r2SCAN+rVV10 predicts that amorphous Si43N29H28 at 2.331 g/cm³ (remark: a learned potential made the glass) has a phonon contribution to the entropy at 300 K of 1.34 k_B per atom and a zero-point energy per atom of 135 meV per atom.

r2SCAN+rVV10 predicts that a-InSnZnO$_{x}$ (In:Sn:Zn = 39:39:22) (remark: a learned potential made the glass) has a phonon contribution to the entropy at 300 K of 2.56 k_B per atom and a zero-point energy per atom of 63.5 meV per atom.